dehydroxylated pyrophyllite (Al2Si4O11), point defect Cl_O, 1a site (0, 0, 0), most favorable growth conditions for the defect
functional: r2SCAN+rVV10 with HSE06 band edges
remark: further charges may be stable
E_form (E_F at midgap): 0.44 eV